IrCaB [C2/m, monoclinic]; PET-OMAD-S (machine-learned potential) (remark: doubtful); volume of the unit cell (Z = 8): 420.9 Å³
rhombohedral AlNdO3; r2SCAN meta-GGA; cell volume V (hexagonal axes, Z = 6): 318.3 Å³
Cs2H2TeSe [P1, triclinic]; r2SCAN meta-GGA; unit-cell volume: 225.4 Å³; number of atoms in the cell: 6
V2SeS3N6Cl4 [P1, triclinic]; rev-vdW-DF2; unit-cell volume (16 atoms): 295.1 Å³